crystal	space group	theory	(S²σ)_max for electron doping (CRTA, τ = 10 fs, T = 600 K) [μW/(cm K²)]	(S²σ)_max for electron doping along the highest-PF axis (CRTA, τ = 10 fs, T = 600 K) [μW/(cm K²)]	p-type PF_max (600 K, τ = 10 fs) [μW/(cm K²)]	p-type PF_max (best axis, 600 K, τ = 10 fs) [μW/(cm K²)]	electron conductivity effective mass at n = 10²¹ cm⁻³ and 600 K [m0]	S (n-type, 10²¹ cm⁻³, 600 K, constant τ) [uV/K]
K2Sb4S7	C2/c	Boltzmann transport at a constant relaxation time (r2SCAN's bands fitted to HSE06's, with spin-orbit coupling)	19.1	37.9	13.8	20.4	0.89	-32